Formula; Symmetry; Case; Theory; Remark; Result
RaV(PO4)2; #12; -; r²SCAN+U; -; distance to the next valence band of its spin 0.73 eV
Li2GeSSe2; Cmc21; -; PBEsol; -; "shear modulus (Hill average) 11.57 GPa; Young's modulus (Hill average) 30.98 GPa; Poisson's ratio (Hill average) 0.339; longitudinal speed of sound in a polycrystal 3.717 km/s; transverse speed of sound in a polycrystal 1.834 km/s"
YScAl3Si2; #8; -; r²SCAN; -; volume 18.0 Å³/atom
ZrB2 on diamond(111); -; -; r²SCAN with HSE06 band edges; this method failed its lab check; "electron barrier 4.29 eV; hole barrier 1.00 eV"
KCeAgTe3; #11; -; r²SCAN+rVV10; -; volume 33.6 Å³/atom
SrCaAgAu; #216; -; r²SCAN; -; "nearest neighbours (Ca–Ag) 3.24 Å; nearest neighbours (Ca–Au) 3.24 Å; nearest neighbours (Sr–Ag) 3.24 Å"
LaScTiIr2; I-4m2; Zr substituting for Sc, 1 in 5; HSE06; doubtful: the average over energy may be far from the value at the Fermi level itself, and can even change the other way; density of states within about 0.4 eV of the Fermi level 0.753 states/eV per atom
EuCrF5; P21/c; -; r²SCAN+U; -; "electrons per atom (filled shells, F 2p) 5.6; band centre from the Fermi level (filled shells, F 2p) -6.65 eV"